DFT results

Q: What does PBE give for the indium aluminum oxide InAlO3 (No. 155)?
A: The unit cell volume (hexagonal axes) is 327.3 Å³ and the number of atoms in the cell is 30.

Task: estimate the r²SCAN+U result for delafossite palladium cobaltate.
Answer: unit cell volume (hexagonal axes) 123.1 Å³, number of atoms in the cell 12 and volume per atom 10.26 Å³

Task: estimate the r²SCAN+rVV10 result for the rubidium iron telluride RbFeTe2 (No. 22).
Answer: unit cell volume 1606 Å³ and number of formula units Z 12

Task: estimate the PBEsol result for the hafnium ruthenium aluminum carbide Hf4RuAlC2 (No. 187).
Answer: unit cell volume (Z = 1) 123.9 Å³